First-principles data

Formula & Symmetry & Method & Remark & Magnetic moment [μB/formula unit] \\
\hline
TcSn16Ca7O32 & Cm & r²SCAN & the magnetic order is undecided & 5.00 \\
TlCdSb & Pnma & r2SCAN+rVV10 & - & 0.00 \\
AlCoLa4 & P21/m & r²SCAN & - & 0.39 \\
KNaLaNbO5 & P4/nmm & r²SCAN & - & 0.00 \\
HgTi3N & Pm-3m & GGA-PBEsol & the magnetic order is undecided & 0.66 \\
Li4Mn2Sb3 & Imm2 & r²SCAN & - & 9.0 \\
NbBO4 & I41/a & r²SCAN & - & 0.00 \\
PtCo3Mo2 & P-6m2 & r2SCAN-L & another spin order may be lower & 3.66 \\